DFT (r2SCAN) run on Na2Y2B2TeO10 (#14) finished: stiffness coefficient c44 = 47.8 GPa, stiffness coefficient c55 = 42.1 GPa, stiffness coefficient c66 = 47.9 GPa, stiffness coefficient c15 = -3.7 GPa, stiffness coefficient c25 = 8.5 GPa, stiffness coefficient c35 = -35.0 GPa